| formula | space group | method | remark | result |
|---|---|---|---|---|
| Zn3MgSr4Ge4 | Imm2 | PET-OMat-S (machine-learned potential) | - | conventional cell volume (24 atoms) 618.2 Å³ |
| Zn5MnO10B2 | Pmc2_1 | r2SCAN+U | - | cell volume V (36 atoms) 348.1 Å³ |
| ScGaN2 | P4/mmm | MACE-MPA-0 (machine-learned potential) | - | unit-cell volume (4 atoms) 43.27 Å³ |
| TaRhB3 | Cmcm | r2SCAN meta-GGA | - | unit cell volume (20 atoms) 187.2 Å³; volume per atom 9.360 Å³ |
| ReSc6Te2 | P-62m | r2SCAN meta-GGA | - | cell volume 202.3 Å³; number of formula units Z 1 |
| AlIrCoTi | Pmmm | DFT (PBE) | - | unit cell volume 54.28 Å³; number of formula units Z 1 |
| CsYHgSe3 | Cmcm | B3LYP | - | unit cell volume (Z = 4) 824.6 Å³ |
| Co4ScLa3Ge2Si2 | I4mm | MACE-MPA-0 (machine-learned potential) | doubtful: it relaxed to a cell whose proportions differ from the given one's by over 8% | cell volume V 461.7 Å³; number of atoms in the cell 24; volume per atom 19.24 Å³ |
| NbVMn4 | F-43m | DFT (PBEsol) | - | volume of the conventional unit cell 289.9 Å³; number of formula units Z 4 |
| CoScB4 | Pbam | r2SCAN meta-GGA | - | volume of the unit cell (24 atoms) 205.4 Å³ |
| Sn7Ni2Ce3 | Cmmm | r2SCAN meta-GGA | - | conventional cell volume (24 atoms) 580.1 Å³; volume per atom 24.17 Å³ |
| TaSi5Mo2Ru4 | I4/mmm | rMS-RPBEl | - | conventional cell volume 322.9 Å³; number of atoms in the cell 24; volume per atom 13.46 Å³ |
| Ga5CoLu | P4/mmm | DFT (PBEsol) | - | volume of the unit cell (Z = 1) 112.8 Å³; volume per atom 16.12 Å³ |
| SrBaGe2O6 | Fm-3m | HSE06 hybrid DFT | - | cell volume V 457.0 Å³; number of formula units Z 4 |
| TaCa3N3 | Cmcm | r2SCAN meta-GGA | - | conventional cell volume 477.8 Å³; number of atoms in the cell 28; volume per atom 17.06 Å³ |
| As4SO7 | P-1 | rev-vdW-DF2 | - | cell volume (24 atoms) 386.4 Å³ |
| Li2RbF3 | Immm | r2SCAN meta-GGA | - | volume of the unit cell 145.5 Å³; number of formula units Z 2 |
| CaCs2H2F2 | I4/mmm | PBE0+SOC | - | conventional cell volume 321.2 Å³; number of atoms in the cell 14 |
| HfLa3Sb5 | P6_3/mcm | r2SCAN+rVV10 | - | volume of the unit cell (18 atoms) 509.6 Å³ |
| lead metastannate | Amm2 | DFT (PBE) | - | unit cell volume (Z = 2) 146.7 Å³; volume per atom 14.67 Å³ |
| Al2CuCo | P4/mmm | BEEF-vdW | - | conventional cell volume 50.35 Å³; number of formula units Z 1 |
| ZnK4P2 | C222_1 | DFT-LDA | - | conventional cell volume (Z = 4) 809.7 Å³ |
| TaN | P-62m | PET-OMat-S (machine-learned potential) | - | volume of the unit cell 69.34 Å³; number of formula units Z 3; volume per atom 11.56 Å³ |
| thallium pyrovanadate | P-3m1 | r2SCAN meta-GGA | - | unit cell volume 237.6 Å³; number of atoms in the cell 13; volume per atom 18.28 Å³ |